IrScCa2O6 (space group P21/c); DFT-r2SCAN; energy above the convex hull 0.0 meV/atom; E_coh per atom 5.87 eV atom⁻¹; DOS at EF 0.32 per eV per atom; band value of the electronic specific heat coefficient 7.5 mJ/(mol K²); density ρ 5.78 g/cm3; formation enthalpy with spin-orbit coupling -2.653 eV atom⁻¹